| compound | symmetry | system | functional | formation energy per atom [eV per atom] |
|---|---|---|---|---|
| PbNa$_{2}$I$_{4}$ | Imma | Imma order with 62% unlike pairs | HSE | -1.13 |
| In$_{3}$Rh$_{2}$Sc$_{3}$ | Cmcm | - | r²SCAN | -0.64 |
| SnHgAs$_{2}$ | I$\bar{4}$2d | - | GGA-PBEsol | 0.00 |
| Sr2ZrAlO6 | Fm-3m | - | MACE-MPA-0 (machine-learned potential) | -3.06 |
| InAl$_{3}$N$_{2}$PAs | Cm | - | r²SCAN | -0.45 |
| Nb$_{2}$Mg$_{2}$Se$_{7}$ | C2/m | - | SevenNet-0 (machine-learned potential) | -0.74 |
| GaCoCuO$_{4}$ | Imma | - | r2SCAN+U | -1.43 |
| Co$_{2}$Mn$_{3}$Y | Cmmm | - | r²SCAN | -0.06 |